[PBEsol] tetragonal Ga₅N₄As (space group No. 119): unit-cell volume = 264.3 Å³, number of atoms in the cell = 20, volume per atom = 13.21 Å³
[r2SCAN] tetragonal AgGa₂AsS₂ (space group No. 119): unit-cell volume (Z = 2) = 264.6 Å³
[PBE+U] orthorhombic CsGdMo₂O₈ (space group No. 49): unit-cell volume = 412.8 Å³, number of atoms in the cell = 24
[PBE] tetragonal SrCaZr₂O₆ (space group No. 123): unit-cell volume = 142.6 Å³, number of atoms in the cell = 10, volume per atom = 14.26 Å³
[HSE06] orthorhombic MgCd₂ZnTe₄ (space group No. 25): unit-cell volume = 266.3 Å³, number of formula units Z = 1
[LDA] ZrTiO4 (space group I-4m2): unit-cell volume (12 atoms) = 150.1 Å³
[MACE-MPA-0 (machine-learned potential)] Sn3O4 (space group P42/mbc): unit-cell volume (Z = 4) = 484.8 Å³
[HSE06] tetragonal K₂CdCl₂Br₂ (space group No. 139): unit-cell volume (Z = 2) = 454.4 Å³